* AuMg₄Y₅ (space group #123): r2SCAN magnetic moment 0.08 μ_B/atom
* CrHf₄CN₄ (space group #107): HSE06 magnetic moment 0.32 μ_B/atom
* GaMo3N5 (space group Pna21): r2SCAN magnetic moment 0.00 μ_B/atom
* CoTiMoS6 (space group R3m): r²SCAN+rVV10 magnetic moment 0.00 μ_B/atom